1. Pm-3m K3OI(100) on Pm-3m SrTiO3(110), fit 3: r2SCAN+rVV10 with HSE06 band edges valence band offset (K3OI relative to SrTiO3) 2.19 eV, conduction band offset (K3OI relative to SrTiO3) 1.21 eV
2. Ag3Au3In (Cm, #8): r2SCAN meta-GGA enthalpy of formation -0.09 eV/atom
3. ZrTe2 (R-3m, #166), sheet, 2 layers: rVV10 cleavage energy E_cl 0.39 J/m2
4. LaScS3 (Pnma, #62), holes: HSE06 + spin-orbit coupling Seebeck coefficient α for a doping density of 1e+18/cm³ at room temperature 433 uV/K, Seebeck coefficient α for a doping density of 1e+19/cm³ at room temperature 242 uV/K, Seebeck coefficient α for a doping density of 1e+20/cm³ at room temperature 98 uV/K, Seebeck coefficient α for a doping density of 1e+21/cm³ at room temperature 47 uV/K